Calculated properties

formula & space group & case & theory & result \\
\hline
intermetallic V$_2$Ir$_3$Zn & P4/mmm & - & PBEsol+DMFT & electronic heat capacity coefficient 16.254 mJ/(mol K²) \\
manganese molybdenum germanide (Mn$_2$MoGe) & I4/mmm & - & DFT-r2SCAN & formation energy relative to the convex hull 109 meV/atom; atomisation energy per atom 4.04 eV/atom; density of states at the Fermi energy 0.51 per eV per atom; band-structure Sommerfeld coefficient γ$_{band}$ 4.76 mJ/(mol K²); ρ 8.11 g/cm3 \\
Ba$_2$MgTeO$_6$ & Fm$\bar{3}$m & - & DFT-r2SCAN & S$_{vib}$(50 K) 13 J/(mol K); S$_{vib}$(100 K) 54 J/(mol K); S$_{vib}$(200 K) 142 J/(mol K); S$_{vib}$(298 K) 214 J/(mol K); S$_{vib}$(600 K) 367 J/(mol K); S$_{vib}$(1000 K) 490 J/(mol K) \\
hafnium zirconium titanium nitride (HfZr$_3$Ti$_2$N$_6$) & P$\bar{3}$m1 & - & PBEsol+DMFT & electronic heat capacity coefficient 9.04 mJ/(mol K²) \\
tantalum niobium silicide (TaNb$_2$Si$_2$) & P4/mbm & - & PBEsol+DMFT & electronic heat capacity coefficient 8.435 mJ/(mol K²) \\
intermetallic Ti$_2$MoZn$_3$ & P4/mmm & - & PBEsol+DMFT & electronic heat capacity coefficient 18.192 mJ/(mol K²) \\
intermetallic La$_3$Ag$_8$Al$_3$ & C2/m & - & DFT-r2SCAN & formation energy relative to the convex hull 30 meV/atom; atomisation energy per atom 3.56 eV/atom; density of states at the Fermi energy 0.59 per eV per atom; band-structure Sommerfeld coefficient γ$_{band}$ 19.3 mJ/(mol K²); ρ 7.49 g/cm3 \\
intermetallic TaCo$_2$Pd & Pmmn & - & PBEsol+DMFT & electronic heat capacity coefficient 23.908 mJ/(mol K²) \\
RuBi2 & C2/m & - & PBEsol+DMFT & electronic heat capacity coefficient 4.752 mJ/(mol K²) \\
CaNiSi2 & Cmcm & - & PBEsol+DMFT & electronic heat capacity coefficient 3.852 mJ/(mol K²) \\
Co3InN & Pm-3m & - & PBEsol+DMFT & electronic heat capacity coefficient 35.705 mJ/(mol K²) \\
AgSb2TeSe3 & R-3m & - & r²SCAN+rVV10 & heat capacity at constant volume (50 K) 94.5 J/(mol K); heat capacity at constant volume (100 K) 142.8 J/(mol K); heat capacity at constant volume (200 K) 165.2 J/(mol K); heat capacity at constant volume (298 K) 170.1 J/(mol K); heat capacity at constant volume (600 K) 173.6 J/(mol K); heat capacity at constant volume (1000 K) 174.3 J/(mol K) \\
intermetallic Sr$_2$AgIn$_4$Ga$_3$ & P$\bar{4}$m2 & - & DFT-r2SCAN & formation energy relative to the convex hull 34 meV/atom; atomisation energy per atom 2.86 eV/atom; density of states at the Fermi energy 0.27 per eV per atom; band-structure Sommerfeld coefficient γ$_{band}$ 6.3 mJ/(mol K²); ρ 6.36 g/cm3 \\
intermetallic Ca$_8$Sn$_2$Bi & C2/m & - & DFT-r2SCAN & formation energy relative to the convex hull 98 meV/atom; atomisation energy per atom 2.89 eV/atom; density of states at the Fermi energy 0.33 per eV per atom; band-structure Sommerfeld coefficient γ$_{band}$ 8.5 mJ/(mol K²); ρ 3.32 g/cm3; formation energy with SOC -0.568 eV/atom \\
D03 Ta$_3$W & - & - & DFT-r2SCAN & formation energy relative to the convex hull 24 meV/atom; atomisation energy per atom 8.00 eV/atom; density of states at the Fermi energy 0.98 per eV per atom; band-structure Sommerfeld coefficient γ$_{band}$ 9.20 mJ/(mol K²); ρ 17.36 g/cm3; formation energy with SOC -0.037 eV/atom \\
Mo4CoP & I422 & on the lattice of Ta4CoP & PBEsol+DMFT & electronic heat capacity coefficient 18.636 mJ/(mol K²) \\